Task: estimate the DFT (r2SCAN) result for Hf₂TiNiPd₃As₄ (Pm, No. 6).
Answer: enthalpy of formation -0.81 eV/atom